DFT results

formula & space group & case & theory & result \\
\hline
tetragonal La₂Zn₂SbAsO₂ & P4mm & 600 K & DFT (r2SCAN) & a-axis phonon thermal conductivity κph 2.7 W/m·K; lattice thermal conductivity κl in the b direction 2.7 W/m·K; phonon thermal conductivity parallel to c 1.1 W/m·K \\
monoclinic PtSiSb & P2₁/c & 600 K & DFT (r2SCAN) & a-axis phonon thermal conductivity κph 9.1 W/m·K; lattice thermal conductivity κl in the b direction 12 W/m·K; phonon thermal conductivity parallel to c 10 W/m·K \\
orthorhombic CeSI & Pbca & 600 K & r2SCAN+rVV10 & a-axis phonon thermal conductivity κph 0.83 W/m·K; lattice thermal conductivity κl in the b direction 0.49 W/m·K; phonon thermal conductivity parallel to c 0.89 W/m·K \\
rhombohedral ZrP₂Se₆ & R3 & 300 K & r2SCAN+rVV10 & lattice heat conductivity 2.1 W/m·K; lattice contribution to thermal conductivity in the isotopically pure limit 2.1 W/m·K; lattice thermal conductivity at a crystallite size of 100 nm 1.4 W/m·K; lattice thermal diffusivity αL 1.5 mm²/s; CV/V 1.38 MJ/(m³ K); heat-capacity-weighted mean anharmonic linewidth relative to frequency (%) 1.4 \\
Sr3PtO6 & R-3 & at 300 K & DFT (r2SCAN) & lattice heat conductivity 5.1 W/m·K; lattice contribution to thermal conductivity in the isotopically pure limit 5.1 W/m·K; lattice thermal conductivity at a crystallite size of 100 nm 3.0 W/m·K; lattice thermal diffusivity αL 2.4 mm²/s; CV/V 2.15 MJ/(m³ K); heat-capacity-weighted mean anharmonic linewidth relative to frequency (%) 2.0 \\
K2Cu3P4O12F4 & P21/c & at 300 K & DFT (r2SCAN) & lattice heat conductivity 0.90 W/m·K; lattice contribution to thermal conductivity in the isotopically pure limit 0.90 W/m·K; lattice thermal conductivity at a crystallite size of 100 nm 0.84 W/m·K; lattice thermal diffusivity αL 0.40 mm²/s; CV/V 2.27 MJ/(m³ K) \\
tetragonal Ag₂MgSnTe₄ & I4̄ & 300 K & r2SCAN+rVV10 & a-axis phonon thermal conductivity κph 1.1 W/m·K; lattice thermal conductivity κl in the b direction 1.1 W/m·K; phonon thermal conductivity parallel to c 1.0 W/m·K \\
monoclinic Mn₂HfTe₄ & C2/m & 300 K & r2SCAN+rVV10 & lattice heat conductivity 1.5 W/m·K; lattice contribution to thermal conductivity in the isotopically pure limit 1.5 W/m·K; lattice thermal conductivity at a crystallite size of 100 nm 1.2 W/m·K; lattice thermal diffusivity αL 1.0 mm²/s; CV/V 1.50 MJ/(m³ K); heat-capacity-weighted mean anharmonic linewidth relative to frequency (%) 2.8 \\
MgZrO3 & R-3 & at 600 K & DFT (r2SCAN) & lattice heat conductivity 4.3 W/m·K; lattice contribution to thermal conductivity in the isotopically pure limit 4.3 W/m·K; lattice thermal conductivity at a crystallite size of 100 nm 3.3 W/m·K; lattice thermal diffusivity αL 1.3 mm²/s; CV/V 3.31 MJ/(m³ K); heat-capacity-weighted mean anharmonic linewidth relative to frequency (%) 4.4 \\
BaIn2Se4 & I422 & at 600 K & r2SCAN+rVV10 & a-axis phonon thermal conductivity κph 0.62 W/m·K; lattice thermal conductivity κl in the b direction 0.62 W/m·K; phonon thermal conductivity parallel to c 1.6 W/m·K \\
In2GeS & I-42d & at 300 K & r2SCAN+rVV10 & a-axis phonon thermal conductivity κph 8.6 W/m·K; lattice thermal conductivity κl in the b direction 8.6 W/m·K; phonon thermal conductivity parallel to c 8.0 W/m·K \\
chalcopyrite CuGaTe₂ & - & 600 K & r2SCAN+rVV10 & a-axis phonon thermal conductivity κph 5.6 W/m·K; lattice thermal conductivity κl in the b direction 5.6 W/m·K; phonon thermal conductivity parallel to c 5.6 W/m·K \\
triclinic AgCoF₆ & P1̄ & 300 K & r2SCAN+U+rVV10 & a-axis phonon thermal conductivity κph 4.5 W/m·K; lattice thermal conductivity κl in the b direction 3.0 W/m·K; phonon thermal conductivity parallel to c 5.6 W/m·K \\
chrysoberyl-type BeCr₂O₄ & - & 600 K & r2SCAN+U & a-axis phonon thermal conductivity κph 16 W/m·K; lattice thermal conductivity κl in the b direction 20 W/m·K; phonon thermal conductivity parallel to c 21 W/m·K \\
rhombohedral Sr₅Ca₃Te₈ & R3̄m & 300 K & r2SCAN+rVV10 & a-axis phonon thermal conductivity κph 5.5 W/m·K; lattice thermal conductivity κl in the b direction 5.5 W/m·K; phonon thermal conductivity parallel to c 6.4 W/m·K \\
triclinic MnAlO₃ & P1̄ & 600 K & r2SCAN+U & a-axis phonon thermal conductivity κph 8.7 W/m·K; lattice thermal conductivity κl in the b direction 8.2 W/m·K; phonon thermal conductivity parallel to c 9.3 W/m·K \\